Calculated properties

ZrWCoSi2 (space group I-4m2), +1.5% biaxial strain in the (110) plane; GGA-PBEsol; lowest zone-centre optic mode frequency (negative when imaginary): 100.2 cm⁻¹
Ga5P4Sb (space group Cm); MACE-MPA-0 (machine-learned potential); lowest zone-centre optic mode frequency (negative when imaginary): 64.69 cm⁻¹
NiAu4Li (space group P4/mmm); r²SCAN; lowest zone-centre optic mode frequency (negative when imaginary): 37.36 cm⁻¹
Ta4Ti3W2 (space group P-3m1); EAM (force field); lowest zone-centre optic mode frequency (negative when imaginary): 69.69 cm⁻¹
Ca2AgSn (space group Fm-3m); PET-OMAD-S (machine-learned potential); lowest zone-centre optic mode frequency (negative when imaginary): 52.10 cm⁻¹
tellurium disulfide (space group R-3m), (0001) in-plane biaxial strain of -3%, no out-of-plane cell relaxation; LDA; lowest zone-centre optic mode frequency (negative when imaginary): 134.3 cm⁻¹
As2Ba2Sr (space group P-3m1), (0001) biaxial strain, ε = +1.5%; r²SCAN; lowest zone-centre optic mode frequency (negative when imaginary): 70.94 cm⁻¹
Al2GaP3 (space group P6_3mc); r²SCAN; lowest zone-centre optic mode frequency (negative when imaginary): 53.58 cm⁻¹; Tr(κL)/3 at 300 K: 52.59 W/m·K; lattice thermal conductivity perpendicular to the c axis at 300 K: 60.95 W/m·K; lattice thermal conductivity in the c direction at 300 K: 35.85 W/m·K; average lattice thermal conductivity of the isotopically pure crystal at 300 K: 53.65 W/m·K
Cd2MnTe3 (space group P6_3mc); MACE-MPA-0 (machine-learned potential) (remark: not the ground state); lowest zone-centre optic mode frequency (negative when imaginary): 17.72 cm⁻¹
ordered Ga0.6Al0.4Bi (space group I-4m2); r²SCAN; lowest zone-centre optic mode frequency (negative when imaginary): 33.16 cm⁻¹
HfSiC2 (space group P63mc); GGA-PBEsol; lowest zone-centre optic mode frequency (negative when imaginary): 45.76 cm⁻¹
MgMoO6RaSr (space group F-43m), lattice fixed to that of BaSrMgMoO6; GGA-PBEsol; lowest zone-centre optic mode frequency (negative when imaginary): -37.10 cm⁻¹; relative permittivity εr (electronic contribution, averaged over directions): 4.965; directionally averaged long-wavelength refractive index: 2.228; double refraction (ne − no): 0.000
GaHfTiZn (space group I-4m2); LDA; lowest zone-centre optic mode frequency (negative when imaginary): 158.3 cm⁻¹
WPt2 (space group Immm); PET-OMAD-S (machine-learned potential); lowest zone-centre optic mode frequency (negative when imaginary): 109.6 cm⁻¹
Ag2CdSSe3Si (space group Cm), (001) biaxial strain, ε = +2%; r²SCAN; lowest zone-centre optic mode frequency (negative when imaginary): 29.83 cm⁻¹
InTa3 (space group P4/mmm), (100) biaxial strain, ε = -1.2%; HSE; lowest zone-centre optic mode frequency (negative when imaginary): 111.0 cm⁻¹
ordered Cd0.8Mg0.2Se0.2Te0.8 (space group R3m); PET-OMat-S (machine-learned potential); lowest zone-centre optic mode frequency (negative when imaginary): 19.93 cm⁻¹; Tr(κL)/3 at 300 K: 3.882 W/m·K; lattice thermal conductivity perpendicular to the c axis at 300 K: 4.078 W/m·K; average lattice thermal conductivity of the isotopically pure crystal at 300 K: 3.941 W/m·K
MgSrZn2 (space group R-3m), lattice fixed to that of SrMgCu2; HISS; lowest zone-centre optic mode frequency (negative when imaginary): 89.27 cm⁻¹
MgCu4P2 (space group P42/mnm), -0.8% biaxial strain in the (001) plane; r²SCAN; lowest zone-centre optic mode frequency (negative when imaginary): 80.76 cm⁻¹
Nb2Pd (space group P4/nmm); HSE; lowest zone-centre optic mode frequency (negative when imaginary): 66.01 cm⁻¹
ordered In1.5Al0.5Se3 (space group R3); GGA-PBEsol; lowest zone-centre optic mode frequency (negative when imaginary): 50.41 cm⁻¹
HfNi2Si2 (space group I4/mmm), lattice fixed to that of TiNi2Si2; N12; lowest zone-centre optic mode frequency (negative when imaginary): 165.8 cm⁻¹
AlK3P2 (space group Ibam), (001) biaxial strain, ε = +0.8%; r²SCAN; lowest zone-centre optic mode frequency (negative when imaginary): 65.60 cm⁻¹
AlTaNb2W4 (space group C2/m); PET-OMat-S (machine-learned potential); lowest zone-centre optic mode frequency (negative when imaginary): 106.9 cm⁻¹